First-principles data

[DFT-PBEsol] Al2 As2 Ga1 P1 (space group #119) (remark: without LO-TO splitting): highest optical phonon frequency at Γ = 413 cm⁻¹